Computed values

## Al3CuPtNi (Pmm2, No. 25)
DFT (PBEsol) results
unit cell volume: 95.06 Å³
number of atoms in the cell: 6

## MgCuSi2O6 (C2/c, No. 15)
r2SCAN+U results
unit cell volume: 411.6 Å³
number of atoms in the cell: 40
volume per atom: 10.29 Å³

## zincochromite (Cr2ZnO4)
PBE+U results
unit cell volume: 598.1 Å³
number of formula units Z: 8

## HfNbTi2N2 (Pm)
PET-MAD-S 1.6 (machine-learned potential) results
unit cell volume: 79.43 Å³
number of atoms in the cell: 6
volume per atom: 13.24 Å³

## MoSeTe (P-6m2)
SevenNet-l3i5+D3(BJ) (machine-learned potential) results
unit cell volume (6 atoms): 132.2 Å³

## Cs6As2Se7 (P21, No. 4)
HSE06+D3 results
unit cell volume (30 atoms): 1143 Å³
volume per atom: 38.11 Å³

## Mg2Tl2S5 (P-3m1, No. 164)
r2SCAN+rVV10 results
unit cell volume (Z = 1): 205.9 Å³

## Al3GaIn4N8 (Cm, No. 8)
PET-OMat-S (machine-learned potential) results
unit cell volume: 427.2 Å³
number of formula units Z: 2